First-principles data

Formula & Space group & Theory & Result \\
\hline
monoclinic Al$_{2}$ZnGd$_{2}$Li & C2/m, no. 12 & r2SCAN meta-GGA & ρ$_{calc}$ 5.98 g/cc; decomposition energy (negative if stable) 35 meV per atom; E$_{coh}$ 3.41 eV/atom; density of states at the Fermi level 0.39 per eV per atom \\
orthorhombic CoErGe$_{2}$ & Cmcm, no. 63 & r2SCAN meta-GGA & ρ$_{calc}$ 9.00 g/cc; decomposition energy (negative if stable) 24 meV per atom; density of states at the Fermi level 0.41 per eV per atom \\
BaRh5 & P6/mmm & r2SCAN meta-GGA & ρ$_{calc}$ 10.05 g/cc; decomposition energy (negative if stable) 111 meV per atom; E$_{coh}$ 4.84 eV/atom; density of states at the Fermi level 1.29 per eV per atom \\
CaGaSi & P-6m2 & r2SCAN meta-GGA & ρ$_{calc}$ 3.57 g/cc; E$_{coh}$ 3.73 eV/atom; density of states at the Fermi level 0.29 per eV per atom \\
tetragonal ZnAg$_{2}$Ba & P4mm, no. 99 & r2SCAN meta-GGA & ρ$_{calc}$ 6.50 g/cc; E$_{coh}$ 2.40 eV/atom; density of states at the Fermi level 0.391 per eV per atom \\
trigonal Sn$_{5}$Sb$_{2}$Te$_{6}$Se$_{2}$ & P$\bar{3}$m1, no. 164 & r2SCAN+rVV10 & ρ$_{calc}$ 6.34 g/cc; decomposition energy (negative if stable) 18 meV per atom; E$_{coh}$ 3.16 eV/atom; density of states at the Fermi level 0.02 per eV per atom \\
monoclinic Ra$_{6}$Sb$_{2}$Se$_{3}$ & C2/m, no. 12 & r2SCAN meta-GGA & ρ$_{calc}$ 5.68 g/cc; decomposition energy (negative if stable) 93 meV per atom; E$_{coh}$ 3.61 eV/atom \\
monoclinic LaIO$_{4}$ & Cc, no. 9 & r2SCAN+D4 & ρ$_{calc}$ 5.95 g/cc \\
rhombohedral Ta$_{3}$Rb$_{4}$SbO$_{12}$ & R3m, no. 160 & HSE06 hybrid DFT & ρ$_{calc}$ 7.62 g/cc \\
tetragonal MoVBr$_{6}$ & P4$_{2}$/m, no. 84 & r2SCAN meta-GGA & ρ$_{calc}$ 4.08 g/cc; decomposition energy (negative if stable) 14 meV per atom; E$_{coh}$ 3.25 eV/atom \\
rhombohedral CdTiB$_{2}$O$_{6}$ & R$\bar{3}$, no. 148 & r2SCAN meta-GGA & ρ$_{calc}$ 4.57 g/cc; decomposition energy (negative if stable) -3 meV per atom; E$_{coh}$ 6.10 eV/atom \\
orthorhombic GaCd$_{3}$Sb$_{3}$ & Pna2$_{1}$, no. 33 & r2SCAN+rVV10 & ρ$_{calc}$ 6.16 g/cc; decomposition energy (negative if stable) 88 meV per atom; E$_{coh}$ 2.22 eV/atom; density of states at the Fermi level 0.06 per eV per atom \\